Calculated properties

According to LDA, beta-SrCN$_{2}$ ((0001) biaxial strain, ε = +1.6%) has a CBM effective mass of 0.58 m_0.

According to LDA, an isolated sheet of ZrTe$_{2}$ (space group P$\bar{3}$m1) (4-layer slab) has a density of states within about 0.2 eV of the Fermi energy of 0.343 states/eV per atom.

According to HSE06, Li4ZnP2 (space group R3m) has a theoretical band gap E$_{g}$ of 1.95 eV.

At the PBEsol level, a neutral $\mathrm{V_{B}}$ center (site 2 of 3) in FeAl$_{2}$B$_{6}$ (space group C2/m) (27-atom host supercell, chemical potentials taken from the elemental phases) shows an E$_{f}$ of 1.89 eV.